Simulation summary

We ran HISS on CaYIr4 (#216) (under biaxial strain of +1% in the (001) plane) and found that its calculated bandgap is 0.00 eV. When Rb2CrTiS4 (#70) is calculated with r²SCAN+rVV10, the principal component of the electric field gradient at the rubidium site is 3.01 ×10²¹ V/m², the quadrupole asymmetry parameter for rubidium is 0.03, the Rb quadrupolar coupling magnitude is 9.72 MHz, the position of the highest-frequency peak in the rubidium NQR spectrum is 4.86 MHz, the principal component of the electric field gradient at the chromium site is 3.63 ×10²¹ V/m² and the quadrupole asymmetry parameter for chromium is 0.87. We ran r²SCAN+rVV10 on Tl3Np2ZrS6 (C2/m) and found that its mean atomic volume is 25.5 A^3/atom. We ran r2SCAN meta-GGA on the M'-type dysprosium tantalate(001) surface (outermost layer O, subsurface O and DyTa, from the bulk band edges) (remark: 4f levels left out) and found that its conduction band minimum below the vacuum level is 3.34 eV. We ran r²SCAN + SOC on Cu2ZnO3 (Pmmn) and found that its μ_orb of Cu (spins ∥ [1 −0.01 0]) is 0.024 μB and its μ_orb of Cu (spins ∥ [0.08 1 0]) is 0.034 μB. When NaLaMgPoO6 (#11) is calculated with r2SCAN meta-GGA, the principal component of the electric field gradient at the sodium site is -0.76 ×10²¹ V/m², the quadrupole asymmetry parameter for sodium is 0.27, the Na quadrupolar coupling magnitude is 1.90 MHz, the position of the highest-frequency peak in the sodium NQR spectrum is 0.961 MHz, the principal component of the electric field gradient at the lanthanum site is -12.9 ×10²¹ V/m² and the quadrupole asymmetry parameter for lanthanum is 0.32. We ran HSE06 hybrid DFT on CuCd2InS4 (I-4) and found that its calculated bandgap is 1.46 eV. When KNiPdBr6 (C2) is calculated with r²SCAN+U+rVV10 shifted to the HSE06 gap, the refractive index at 589 nm at 11° to the c axis is 2.26, the refractive index at 589 nm in a direction 13° from the a axis is 2.51 and the RI at 589 nm (along b) is 2.74. When KAuTe (P63/mmc) is calculated with r²SCAN+rVV10, the Pugh's ratio B/G is 1.87, the compressional wave velocity is 2.97 km s⁻¹, the shear wave velocity is 1.66 km s⁻¹, the average acoustic velocity is 1.85 km s⁻¹, the T_Debye is 176 K and the κ_ph,min is 0.36 W/m-K. When Sc5MgSn3 (P63/mcm) is calculated with r2SCAN meta-GGA, the magnetisation μ_0M is 0.16 T and the degree of spin polarisation at the Fermi energy is 42 %. We ran r2SCAN meta-GGA on Mg2Te3O8 (#15) (T = 300 K) and found that its a-axis lattice thermal conductivity is 3.4 W/m-K, its lattice thermal conductivity along [010] is 2.8 W/m-K and its lattice thermal conductivity along the c axis is 3.6 W/m-K. We ran HSE06 hybrid DFT on AuSbS2 (C2/c) and found that its calculated bandgap is 2.09 eV.